Calculated properties

Crystal, Space group, Functional, Remark, Result
wurtzite aluminum phosphide, P63mc, PBE, -, hole conductivity effective mass (directional harmonic mean) 0.433 m_e
KYTe2, R-3m, PBEsol, -, hole conductivity effective mass (directional harmonic mean) 0.315 m_e
In3GaN4, R-3m, PBEsol, doubtful, hole conductivity effective mass (directional harmonic mean) 0.600 m_e
ordered Ga0.5Al0.5N, R3m, PBEsol, -, hole conductivity effective mass (directional harmonic mean) 0.502 m_e; modulus of rigidity (Hill average) 112.0 GPa; Hill Young's modulus E_H 282.0 GPa; elastic constant C11 382.9 GPa; elastic constant C12 119.7 GPa